DFT (PBEsol) predicts that Be8HfZr3 (space group Fmmm) has a unit cell volume of 634.6 Å³ and a number of atoms in the cell of 48.
DFT (PBEsol) predicts that cubic VWTc2 (space group Fm-3m) has a unit cell volume of 226.9 Å³, a number of formula units Z of 4 and a volume per atom of 14.18 Å³.